ordered Ge₀.₂₅Si₀.₇₅O₂ (space group P3₂21), mobile electrons by HSE06 + spin-orbit coupling => S at carrier concentration 1e+18 cm⁻³ and T = 300 K -412 μV K⁻¹, S at carrier concentration 1e+19 cm⁻³ and T = 300 K -220 μV K⁻¹, S at carrier concentration 1e+20 cm⁻³ and T = 300 K -72 μV K⁻¹
Cu₂ZnSnSeS₃ (space group P1), (100) face by r2SCAN meta-GGA => γ_surf 0.48 J/m^2
Tl₂NpGeS₄ (space group P2/m) by r2SCAN+rVV10 => calculated lowest direct bandgap 0.87 eV, calculated band gap including spin-orbit coupling 0.59 eV
Sr₃Te₂S (space group I4/mmm), vacant sulfur site by r2SCAN+rVV10 with HSE06 band edges (remark: further charges may be stable) => trap level E_t − E_v (+1/+2) 1.21 eV, trap depth E_c − E_t (+1/+2) 1.29 eV, trap level E_t − E_v (0/+1) 2.21 eV, trap depth E_c − E_t (0/+1) 0.30 eV
orthorhombic V₃B₄(110)/orthorhombic GeF₂(011) junction by r2SCAN+rVV10 => d_min (film–substrate) 1.79 Å, interface dipole -0.719 eV
BiCrO3 (space group C2/c) by r2SCAN+U => Bi root mean square displacement (1D RMSD) at 298 K 0.075 Å, Cr root mean square displacement (1D RMSD) at 298 K 0.057 Å, O root mean square displacement (1D RMSD) at 298 K 0.085 Å
C₁₂H₁₀CuN₆S₂ (space group C2/c) by r2SCAN+rVV10 => number of electrons in occupied 3d states per Cu atom 9.2, normalized first moment of the occupied Cu 3d projected density of states about the VBM -3.03 eV, number of electrons in occupied 2p states per C atom 2.5, normalized first moment of the occupied C 2p projected density of states about the VBM -5.44 eV, number of electrons in occupied 2p states per N atom 3.7, normalized first moment of the occupied N 2p projected density of states about the VBM -5.23 eV
Ti₂BiSb₃ (space group Fmm2) by r2SCAN meta-GGA => DOS at the Fermi level (SOC included) 0.25 per eV per atom
TaNiRhCu (space group I4̄m2) by r2SCAN meta-GGA => intraband plasma frequency 4.77 eV, root-mean-square Fermi velocity 5.09 ×10⁵ m/s, product of electrical resistivity ρ and carrier mean free path λ 11.5 ×10⁻¹⁶ Ω m², minimum plasma frequency 4.12 eV, largest principal plasma frequency 5.85 eV, ρλ product along the best axis 7.84 ×10⁻¹⁶ Ω m²
Sc₅GaN₆ (space group P2/m) by TASK => electron effective mass 0.31 m_0
TaNb₂N (space group Cmmm) by r2SCAN+rVV10 => formation energy -0.68 eV/atom
MnFeV₄O₁₂ (space group C2) by r2SCAN+U => V/N 13.8 Å³ per atom
Sr₂CeCu₂Se₅ (space group C2/m) by r2SCAN meta-GGA => Sr-site V_zz 3.87 ×10²¹ V/m², Sr quadrupolar asymmetry parameter η_Q 0.26, Sr quadrupolar coupling magnitude 28.5 MHz, highest Sr NQR frequency 4.73 MHz, Cu-site V_zz 1.34 ×10²¹ V/m², Cu quadrupolar asymmetry parameter η_Q 0.24
tetragonal Heusler Pt₂MnGa by r2SCAN meta-GGA => Ga quadrupolar coupling magnitude 3.30 MHz, highest Ga NQR frequency 1.65 MHz
Sr2CrNbO6 (space group Fm-3m), spins alternating (111) planes by DFT (PBEsol) => V/N 12.0 Å³ per atom
ordered Hf₀.₂₅Zr₀.₇₅Si (space group Pm) by HSE06 hybrid DFT => calculated band gap 0.00 eV